| formula | space group | method | result |
|---|---|---|---|
| LiCuSnO₄ | No. 12 | DFT (r2SCAN) | V_zz at the Li nucleus -0.089 ×10²¹ V/m²; η of the EFG at Li 0.72; magnitude of e²qQ/h at the Li site 0.086 MHz; highest nuclear quadrupole resonance frequency of lithium 0.047 MHz; V_zz at the Sn nucleus -11.7 ×10²¹ V/m²; η of the EFG at Sn 0.62 |
| CoMnTe₂ | No. 115 | r²SCAN+rVV10 | V_zz at the Co nucleus -2.47 ×10²¹ V/m²; η of the EFG at Co 0.71; magnitude of e²qQ/h at the Co site 25.1 MHz; highest nuclear quadrupole resonance frequency of cobalt 5.08 MHz; V_zz at the Mn nucleus 1.03 ×10²¹ V/m²; η of the EFG at Mn 0.24 |